First-principles data

LDA gives cubic Ir-Pt compound IrPt3 (Pm-3m, no. 221) (remark: doubtful: it includes the strain energy of another functional's geometry) an enthalpy of mixing ΔH_mix with respect to pure Fm-3m platinum and Fm-3m iridium of 82.34 meV/atom.